MoNiPt6 (P4/mmm); r2SCAN meta-GGA; DOS at the Fermi level (SOC included): 0.89 per eV per atom
PdPtAuB (R3m); r2SCAN meta-GGA; DOS at the Fermi level (SOC included): 0.25 per eV per atom
U3Ta2NbC6 (C2/m); r2SCAN meta-GGA; DOS at the Fermi level (SOC included): 0.70 per eV per atom
RuIr2 (P-3m1); r2SCAN meta-GGA; DOS at the Fermi level (SOC included): 0.90 per eV per atom; atomization energy per atom with SOC: 6.32 eV atom⁻¹
CdSnAsP (R3m); r2SCAN+rVV10; DOS at the Fermi level (SOC included): 0.04 per eV per atom
LaIrPdGe2 (I-4m2); r2SCAN meta-GGA; DOS at the Fermi level (SOC included): 0.84 per eV per atom
CaAu4In5 (C2/m); r2SCAN meta-GGA; DOS at the Fermi level (SOC included): 0.36 per eV per atom
LaPtO3 (P21/m); r2SCAN meta-GGA; DOS at the Fermi level (SOC included): 0.37 per eV per atom; atomization energy per atom with SOC: 5.65 eV atom⁻¹
Ti3V3Sb2 (R32); r2SCAN meta-GGA; DOS at the Fermi level (SOC included): 1.08 per eV per atom
Y3MgRhPt2Zn2 (Amm2); r2SCAN meta-GGA; DOS at the Fermi level (SOC included): 0.53 per eV per atom; atomization energy per atom with SOC: 4.52 eV atom⁻¹
Sr5AuIn4 (P4/mmm); r2SCAN meta-GGA; DOS at the Fermi level (SOC included): 0.55 per eV per atom
In3SnO6 (R-3); r2SCAN meta-GGA; DOS at the Fermi level (SOC included): 0.09 per eV per atom
HoIrGe (Pnma); r2SCAN meta-GGA; DOS at the Fermi level (SOC included): 0.31 per eV per atom
Pd12In3Sb (P4/mmm); r2SCAN meta-GGA; DOS at the Fermi level (SOC included): 0.59 per eV per atom
Sn5Sb4Te (Immm); r2SCAN+rVV10; DOS at the Fermi level (SOC included): 0.39 per eV per atom
Pd6GaTe (P4/mmm); r2SCAN meta-GGA; DOS at the Fermi level (SOC included): 0.48 per eV per atom
RhPtGe (F-43m); r2SCAN meta-GGA; DOS at the Fermi level (SOC included): 0.35 per eV per atom
TlCrTe2 (P-3m1); r2SCAN+rVV10; DOS at the Fermi level (SOC included): 0.18 per eV per atom
Ta3Ir4Zn (P4/mmm); r2SCAN meta-GGA; DOS at the Fermi level (SOC included): 0.77 per eV per atom; atomization energy per atom with SOC: 6.78 eV atom⁻¹
Ru3Ir5 (Pmm2); r2SCAN meta-GGA; DOS at the Fermi level (SOC included): 0.93 per eV per atom; atomization energy per atom with SOC: 6.28 eV atom⁻¹
CuAmOSe (P4/nmm); r2SCAN meta-GGA; DOS at the Fermi level (SOC included): 0.64 per eV per atom
K3La2ThS6 (C2/m); r2SCAN+rVV10; DOS at the Fermi level (SOC included): 0.39 per eV per atom
Mg8Rh2Ir (C2/m); r2SCAN meta-GGA; DOS at the Fermi level (SOC included): 0.31 per eV per atom; atomization energy per atom with SOC: 3.11 eV atom⁻¹
CuReBr6 (C2/m); r2SCAN+rVV10; DOS at the Fermi level (SOC included): 0.36 per eV per atom